Computed values

crystal & space group & case & functional & electron deformation potential [eV] \\
\hline
KBaYWO$_{6}$ & F-43m, No. 216 & temperature: 900, bands: hse06, carriers: electrons, doping: 19 & strained cells' levels (r²SCAN, without spin-orbit coupling) & 0.5 \\
CaHgCd$_{2}$Se$_{4}$ & I-42m, No. 121 & - & strained cells' levels (r²SCAN, without spin-orbit coupling) & 3.3 \\